Computed values

formula	space group	method	result
parageorgbokiite (Cu<sub>5</sub>O<sub>2</sub>(SeO<sub>3</sub>)<sub>2</sub>Cl<sub>2</sub>)	-	r2SCAN+U	electrons per atom (filled shells, Cu 3d) 9.2; band centre from the valence band top (filled shells, Cu 3d) -3.45 eV; electrons per atom (filled shells, Se 4p) 2.1; band centre from the valence band top (filled shells, Se 4p) -5.30 eV; electrons per atom (filled shells, Cl 3p) 5.6; band centre from the valence band top (filled shells, Cl 3p) -1.89 eV
MnFe<sub>3</sub>Sb<sub>2</sub>(PO<sub>4</sub>)<sub>6</sub>	P1, no. 1	r2SCAN+U	electrons per atom (filled shells, Mn 3d) 4.9; band centre from the valence band top (filled shells, Mn 3d) -3.27 eV; electrons per atom (filled shells, Fe 3d) 5.6; band centre from the valence band top (filled shells, Fe 3d) -5.86 eV; electrons per atom (filled shells, Sb 5s) 1.7; band centre from the valence band top (filled shells, Sb 5s) -5.99 eV
SmCu2Ge2	I4/mmm	r²SCAN	electrons per atom (filled shells, Ge 4p) 3.2; band centre from the Fermi level (filled shells, Ge 4p) -3.47 eV
Ba<sub>4</sub>TiIr<sub>3</sub>O<sub>12</sub>	R-3m, no. 166	r²SCAN	electrons per atom (filled shells, O 2p) 5.0; band centre from the Fermi level (filled shells, O 2p) -3.92 eV
NiPtAu<sub>2</sub>	P4mm, no. 99	r²SCAN	electrons per atom (filled shells, Ni 3d) 8.7; band centre from the Fermi level (filled shells, Ni 3d) -2.00 eV; electrons per atom (filled shells, Pt 5d) 9.1; band centre from the Fermi level (filled shells, Pt 5d) -3.24 eV; electrons per atom (filled shells, Au 5d) 9.7; band centre from the Fermi level (filled shells, Au 5d) -4.42 eV
Rb2EuGaSi4O12	C2/c	r²SCAN	electrons per atom (filled shells, Ga 4s) 0.5; band centre from the valence band top (filled shells, Ga 4s) -6.96 eV; electrons per atom (filled shells, Ga 4p) 0.8; band centre from the valence band top (filled shells, Ga 4p) -4.49 eV; electrons per atom (filled shells, Si 3p) 0.9; band centre from the valence band top (filled shells, Si 3p) -4.80 eV
HfIrAl	Cmcm	r²SCAN	electrons per atom (filled shells, Hf 5d) 2.9; band centre from the Fermi level (filled shells, Hf 5d) -2.92 eV; electrons per atom (filled shells, Ir 5d) 8.0; band centre from the Fermi level (filled shells, Ir 5d) -3.47 eV; electrons per atom (filled shells, Al 3p) 2.4; band centre from the Fermi level (filled shells, Al 3p) -3.95 eV
Tl<sub>2</sub>CaP<sub>4</sub>O<sub>12</sub>	I-4, no. 82	r²SCAN	electrons per atom (filled shells, O 2p) 5.0; band centre from the valence band top (filled shells, O 2p) -3.23 eV
Na<sub>3</sub>Ga<sub>3</sub>GeO<sub>8</sub>	R-3m, no. 166	r²SCAN	electrons per atom (filled shells, Ga 4s) 0.5; band centre from the valence band top (filled shells, Ga 4s) -4.99 eV; electrons per atom (filled shells, Ga 4p) 0.7; band centre from the valence band top (filled shells, Ga 4p) -3.00 eV; electrons per atom (filled shells, Ge 4s) 0.6; band centre from the valence band top (filled shells, Ge 4s) -6.64 eV
Sc5GaGe2	I4/mcm	r²SCAN	electrons per atom (filled shells, Sc 3d) 1.8; band centre from the Fermi level (filled shells, Sc 3d) -1.58 eV; electrons per atom (filled shells, Ga 4s) 1.3; band centre from the Fermi level (filled shells, Ga 4s) -6.33 eV; electrons per atom (filled shells, Ga 4p) 3.0; band centre from the Fermi level (filled shells, Ga 4p) -1.66 eV
Y<sub>6</sub>As<sub>2</sub>Te<sub>3</sub>S	C2/m, no. 12	r2SCAN+rVV10	electrons per atom (filled shells, Y 4d) 2.1; electrons per atom (filled shells, As 4s) 1.5; band centre from the Fermi level (filled shells, As 4s) -11.51 eV; electrons per atom (filled shells, As 4p) 3.9; band centre from the Fermi level (filled shells, As 4p) -3.43 eV; electrons per atom (filled shells, Te 5s) 1.6
AuSnP2	C2/m	r²SCAN	electrons per atom (filled shells, Au 5d) 9.5; band centre from the Fermi level (filled shells, Au 5d) -5.39 eV; electrons per atom (filled shells, Sn 5s) 1.7; band centre from the Fermi level (filled shells, Sn 5s) -6.92 eV; electrons per atom (filled shells, Sn 5p) 2.4; band centre from the Fermi level (filled shells, Sn 5p) -3.84 eV
Nb2Ru2Zn	Cmcm	r²SCAN	electrons per atom (filled shells, Nb 4d) 4.2; band centre from the Fermi level (filled shells, Nb 4d) -2.75 eV; electrons per atom (filled shells, Ru 4d) 7.4; band centre from the Fermi level (filled shells, Ru 4d) -2.69 eV; electrons per atom (filled shells, Zn 3d) 9.9; band centre from the Fermi level (filled shells, Zn 3d) -7.01 eV
RbLiMgPo<sub>2</sub>	I-4m2, no. 119	r2SCAN+rVV10	electrons per atom (filled shells, Rb 4p) 6.0; band centre from the valence band top (filled shells, Rb 4p) -11.24 eV; electrons per atom (filled shells, Po 6p) 5.2; band centre from the valence band top (filled shells, Po 6p) -1.41 eV
MnPt<sub>6</sub>Sn	P4/mmm, no. 123	r²SCAN	electrons per atom (filled shells, Mn 3d) 5.5; band centre from the Fermi level (filled shells, Mn 3d) -2.82 eV; electrons per atom (filled shells, Pt 5d) 9.0; band centre from the Fermi level (filled shells, Pt 5d) -3.38 eV; electrons per atom (filled shells, Sn 5s) 1.4; band centre from the Fermi level (filled shells, Sn 5s) -8.08 eV
Ra<sub>3</sub>Si<sub>6</sub>O<sub>9</sub>N<sub>4</sub>	P3, no. 143	r²SCAN	electrons per atom (filled shells, Si 3p) 1.0; band centre from the valence band top (filled shells, Si 3p) -4.67 eV; electrons per atom (filled shells, O 2p) 5.2; band centre from the valence band top (filled shells, O 2p) -2.66 eV; electrons per atom (filled shells, N 2p) 4.6; band centre from the valence band top (filled shells, N 2p) -3.41 eV
Mg<sub>8</sub>IrCu<sub>2</sub>	C2/m, no. 12	r²SCAN	electrons per atom (filled shells, Ir 5d) 8.8; band centre from the Fermi level (filled shells, Ir 5d) -2.25 eV; electrons per atom (filled shells, Cu 3d) 9.9; band centre from the Fermi level (filled shells, Cu 3d) -3.19 eV
FeNi9Al2	P4/mmm	r²SCAN	electrons per atom (filled shells, Fe 3d) 6.6; band centre from the Fermi level (filled shells, Fe 3d) -3.66 eV; electrons per atom (filled shells, Ni 3d) 8.8; band centre from the Fermi level (filled shells, Ni 3d) -2.20 eV; electrons per atom (filled shells, Al 3p) 2.5; band centre from the Fermi level (filled shells, Al 3p) -4.37 eV
Ni<sub>2</sub>PtSe<sub>4</sub>	Fd-3m, no. 227	r²SCAN	electrons per atom (filled shells, Ni 3d) 8.7; band centre from the Fermi level (filled shells, Ni 3d) -2.64 eV; electrons per atom (filled shells, Pt 5d) 8.8; band centre from the Fermi level (filled shells, Pt 5d) -3.45 eV; electrons per atom (filled shells, Se 4p) 4.4; band centre from the Fermi level (filled shells, Se 4p) -4.37 eV
BiMnWO<sub>6</sub>	Cc, no. 9	r2SCAN+U	electrons per atom (filled shells, W 5d) 3.0; band centre from the valence band top (filled shells, W 5d) -5.32 eV; electrons per atom (filled shells, O 2p) 4.9; band centre from the valence band top (filled shells, O 2p) -3.58 eV
ScZr<sub>2</sub>Ir<sub>3</sub>	P-3m1, no. 164	r²SCAN	electrons per atom (filled shells, Sc 3d) 1.8; band centre from the Fermi level (filled shells, Sc 3d) -3.27 eV; electrons per atom (filled shells, Zr 4d) 3.0; band centre from the Fermi level (filled shells, Zr 4d) -3.63 eV; electrons per atom (filled shells, Ir 5d) 8.0; band centre from the Fermi level (filled shells, Ir 5d) -3.44 eV